Q: What does HSE give for orthorhombic InBa3As3 (space group Cmce)?
A: The computed direct band gap is 1.09 eV and the bandgap calculated with spin–orbit coupling (SOC) is 1.04 eV.

Task: estimate the HSE result for orthorhombic AlInP2Se8 (space group P222).
Answer: computed direct band gap 2.72 eV and bandgap calculated with spin–orbit coupling (SOC) 2.67 eV

Q: What does HSE give for CeZnAsN (space group R-3m)?
A: The computed direct band gap is 0.90 eV and the bandgap calculated with spin–orbit coupling (SOC) is 0.80 eV.

Q: What does HSE give for monoclinic Ag2AtF·H2O (space group P21)?
A: The computed direct band gap is 1.49 eV, the bandgap calculated with spin–orbit coupling (SOC) is 1.00 eV and the computed smallest direct gap including spin–orbit coupling (SOC) is 1.00 eV.

Q: What does HSE give for orthorhombic GaCd2CuTe4 (space group Pmn21)?
A: The computed direct band gap is 1.34 eV and the bandgap calculated with spin–orbit coupling (SOC) is 1.08 eV.

Task: estimate the HSE result for cubic ScBiBa2O6 (space group Fm-3m).
Answer: computed direct band gap 3.59 eV and bandgap calculated with spin–orbit coupling (SOC) 3.59 eV

Q: What does HSE give for C13H8Cu2N2O5 (space group C2/c)?
A: The computed direct band gap is 3.74 eV and the bandgap calculated with spin–orbit coupling (SOC) is 3.71 eV.

Q: What does HSE give for orthorhombic CuRb3O2F2 (space group Cmcm)?
A: The computed direct band gap is 3.41 eV and the bandgap calculated with spin–orbit coupling (SOC) is 3.15 eV.

Q: What does r2SCAN+rVV10 give for monoclinic C3H5F5O2S (space group P21/c)?
A: The computed direct band gap is 5.07 eV.

Task: estimate the HSE result for orthorhombic Fe3CaO5 (space group Cmcm).
Answer: computed direct band gap 0.98 eV

Task: estimate the HSE result for orthorhombic CdRbBr3 (space group Pnma).
Answer: computed direct band gap 4.21 eV and bandgap calculated with spin–orbit coupling (SOC) 4.02 eV

Task: estimate the HSE result for C8H18N2NiO6 (space group P21).
Answer: computed direct band gap 6.10 eV

Task: estimate the HSE result for cubic Sn2Rb2S3 (space group I213).
Answer: computed direct band gap 1.65 eV

Q: What does HSE give for monoclinic Tl2F3 (space group C2/m)?
A: The computed direct band gap is 2.85 eV, the bandgap calculated with spin–orbit coupling (SOC) is 2.35 eV and the computed smallest direct gap including spin–orbit coupling (SOC) is 2.87 eV.

Q: What does HSE give for monoclinic NbKS3 (space group P21/m)?
A: The computed direct band gap is 1.26 eV and the bandgap calculated with spin–orbit coupling (SOC) is 1.19 eV.

Task: estimate the HSE result for monoclinic V2Ti4O9 (space group Cc).
Answer: computed direct band gap 1.62 eV

In the lab, CsYHgSe3 (Cmcm) shows a band gap of 2.54 eV (orthorhombic, single crystal, (001) face, measured on (001) crystal face).
Q: What does vdW-DF3-opt2 give for CsYHgSe3 (space group Cmcm)?
A: The computed direct band gap is 1.31 eV.

Q: What does HSE give for triclinic NiCu2Ba2F12 (space group P-1)?
A: The computed direct band gap is 1.54 eV.

Task: estimate the HSE result for orthorhombic GaPbTlS3 (space group Cmcm).
Answer: computed direct band gap 1.83 eV, bandgap calculated with spin–orbit coupling (SOC) 1.39 eV and computed smallest direct gap including spin–orbit coupling (SOC) 1.53 eV

Task: estimate the r²SCAN result for monoclinic Ce2NaK3O6 (space group C2/m).
Answer: computed direct band gap 2.69 eV

Task: estimate the r2SCAN+U result for Mg3FeSi2O8 (space group Pmc21).
Answer: computed direct band gap 3.21 eV

Q: What does r²SCAN give for monoclinic MnGeSi2N5 (space group P21/m)?
A: The computed direct band gap is 2.07 eV.

Task: estimate the GW (G0W0 from r2SCAN) result for Ba3WO6 (space group Fm-3m).
Answer: computed direct band gap 4.53 eV, quasiparticle residue at the top of the valence band 0.75, renormalisation factor Z at the conduction-band minimum 0.81, bandgap calculated with spin–orbit coupling (SOC) 4.47 eV and computed smallest direct gap including spin–orbit coupling (SOC) 4.48 eV

Task: estimate the HSE result for monoclinic BeLiCsBr4 (space group P21/m).
Answer: computed direct band gap 5.52 eV and bandgap calculated with spin–orbit coupling (SOC) 5.49 eV